| Crystal | Space group | Case | Theory | Remark | Result |
|---|---|---|---|---|---|
| TlAs3O8 | P-3 | - | r2SCAN shifted to the HSE06 gap | - | ordinary refractive index at 589 nm 1.87; refractive index for 589 nm light polarised parallel to the c-axis 1.91 |
| Pt4Rh2Ta | No. 12 | - | r2SCAN meta-GGA | - | N(EF) 0.90 per eV per atom |
| CoInAlSe4 | I-4 | - | SevenNet-0 (machine-learned potential) | without LO-TO splitting | highest phonon wavenumber at q = 0 (without LO–TO splitting) 315 cm^-1 |
| Ni2Ir7Y3 | No. 12 | neutral iridium-site vacancy (V_{Ir}) (7-fold site), 36-site supercell | DFT (PBEsol) | - | near-Fermi-level density of states (DOS, window half-width ≈ 0.4 eV) 0.815 states/eV per atom |
| Ca3AsP | No. 14 | at a temperature of 600 K | r2SCAN+rVV10 | - | a-axis lattice thermal conductivity 1.4 W m-1 K-1; lattice thermal conductivity along the b axis 1.1 W m-1 K-1; κph ∥ c 1.4 W m-1 K-1 |
| Ga4MgSc | No. 71 | - | r2SCAN meta-GGA | - | unscreened plasma frequency 4.99 eV; rms band velocity at the Fermi level 6.91 ×10⁵ m/s; figure of merit ρ0λ 14.4 ×10⁻¹⁶ Ω m²; smallest intraband plasma frequency 3.83 eV; largest principal value of ωp 5.59 eV; ρλ product along the best axis 11.9 ×10⁻¹⁶ Ω m² |
| V2ScC2(20-25) surface | No. 166 | - | r2SCAN meta-GGA | - | surface energy per unit area 2.17 J/m2 |
| CaYMg6 | Amm2 | - | r2SCAN meta-GGA | - | Ca-3d N(EF) per eV per Ca atom 1.03; Y-4d N(EF) per eV per Y atom 1.90 |
| ZnCu2Pd6 | No. 12 | - | r2SCAN meta-GGA | - | L* (CIELAB colour) 84; CIELAB red-green coordinate a* 1; b* value 3; CIELAB chroma C* 3 |
| Ga4IrRh3Ca2 | No. 115 | - | r2SCAN meta-GGA | - | K0 118 GPa |
| Sn2Ba3P4 | No. 14 | barium-site vacancy (V_{Ba}), 4e Wyckoff site, (x, y, z) = (0.23, 0.06, 0.55) | r2SCAN+rVV10 with HSE06 band edges | further charges may be stable | unpaired-electron count n_unp at a net charge of +2 0.00; unpaired-electron count n_unp at a net charge of +1 1; unpaired-electron count n_unp at a net charge of 0 0.00; unpaired-electron count n_unp at a net charge of -2 0.00 |
| Ge3SeS2 | P21/m | holes | r2SCAN+SOC | The undoped crystal's own electrons and holes change the coefficient by 10 μV/K or more up to 10¹⁸ per cm³ at 600 K and up to 10¹⁹ at 900 K, and the second set's often at heavier doping and lower temperature too. Those values, of which some even have their sign reversed, hang on the gap, and on giving electrons and holes the same relaxation time. r2SCAN usually makes a gap too narrow. HSE06 gives these bands a gap of 0.88 eV | Seebeck coefficient at 600 K and a carrier concentration of 1e+18 cm⁻³ 518 μV/K; Seebeck coefficient at 600 K and a carrier concentration of 1e+19 cm⁻³ 374 μV/K; Seebeck coefficient at 600 K and a carrier concentration of 1e+20 cm⁻³ 187 μV/K; Seebeck coefficient at 600 K and a carrier concentration of 1e+21 cm⁻³ 62 μV/K |
| AuPdV2S4 | No. 164 | - | PET-MAD-S 1.6 (machine-learned potential) | - | K0 115 GPa |
| Zn8AuAg2 | No. 12 | - | r2SCAN meta-GGA | - | Ag-site Vzz 7.40 ×10²¹ V/m²; quadrupole asymmetry parameter for silver 0.00 |
| Hf3Sr2O8(100) surface | No. 12 | outermost layer Sr, subsurface 4 O, from the bulk band edges | HSE06 hybrid DFT | - | surface ionization potential (IP) 4.36 eV |
| P63/mmc Ti3Al(0001) on Cmcm CrB(010), fit 2 | - | - | r2SCAN+rVV10 | - | work of separation 5.21 J/m2; smallest cross-interface atomic separation 2.12 Å; work function of Ti3Al minus that of CrB -0.632 eV |
| CuPdNi14 | No. 38 | - | r2SCAN meta-GGA | - | Ni-3d N(EF) per eV per Ni atom 1.12; Pd-4d N(EF) per eV per Pd atom 0.44; Cu-3d N(EF) per eV per Cu atom 0.35 |
| Zn6AgCu | No. 123 | - | r2SCAN meta-GGA | - | ⟨V_Bader⟩(Cu) 13.1 Å3; ⟨V_Bader⟩(Ag) 17.7 Å3; ⟨V_Bader⟩(Zn) 13.5 Å3 |
| Ga5Pt3Ge | No. 15 | - | r2SCAN meta-GGA | - | formation energy per atom -0.58 eV atom⁻¹ |
| CuSbSe3 | No. 36 | - | r2SCAN+rVV10 | - | ⟨V_Bader⟩(Cu) 14.6 Å3; ⟨V_Bader⟩(Sb) 20.3 Å3; ⟨V_Bader⟩(Se) 28.4 Å3 |
| junction between GaSb0.125As0.875 and Ga0.9375Al0.0625As, (001) orientation, at the in-plane lattice constant of GaAs | - | - | HSE06+SOC | - | CBO (Ga0.9375Al0.0625As relative to GaSb0.125As0.875) 0.0653 eV; VBO (GaSb0.125As0.875 relative to Ga0.9375Al0.0625As) 0.251 eV; theoretical band gap Eg of GaSb0.125As0.875 1.06 eV; theoretical band gap Eg of Ga0.9375Al0.0625As 1.37 eV |
| TaCo3CuAs4 | Pm | - | r2SCAN+rVV10 | - | mean atomic volume 13.9 A^3/atom |
| a-Sb36Te39Se25 (at.%) | - | - | r2SCAN+rVV10 | a learned potential made the glass | average Sb Born effective charge Z* 3.59 e; average Se Born effective charge Z* -2.69 e; average Te Born effective charge Z* -1.68 e |
| ZrHfO4 | No. 4 | hydrogen interstitial (H_{i}), Δμ at the growth limit of lowest defect ΔHf | r2SCAN with HSE06 band edges | further charges may be stable | formation energy at the VBM for charge state +1 -1.87 eV; formation energy at the VBM for charge state -1 5.93 eV |